Simulation summary

[r²SCAN] tetragonal Li6NI2Br [I4/m]: quadrupole coupling size (I) = 74.0 MHz, highest NQR line (I) = 22.2 MHz